At the HSE level, CoAgNi4Ga2 (space group I4/mmm) shows a cell volume per atom of 12 Å^3/atom.

According to r2SCAN+U, Ca2Co2O5 (space group No. 57) has a saturation magnetization of 0.22 T and a spin polarization at the Fermi level of -81 %.